| crystal | symmetry | system | theory | remark | result |
|---|---|---|---|---|---|
| Gd4NiO4Se4 | C2/m | - | r2SCAN meta-GGA | - | net magnetic moment 0.00 μB/atom |
| Hf(10-10)/single-layer SnO contact | - | - | r2SCAN+rVV10 with HSE06 band edges | the sheet didn't stay whole; this method failed a lab check: a barrier's change between two contacts, against spectra | electron barrier 1.911 eV; hole barrier 2.077 eV |
| Al$_2$NP | Pmc2$_1$ | (110) slab, film thickness 15.1 Å | r2SCAN+D3(BJ)-ATM | - | calculated band gap 1.84 eV |
| La$_6$GaSn$_2$ | P-62m | (10-10) slab, film thickness 21.2 Å | AM05 | - | work function 1.67 eV |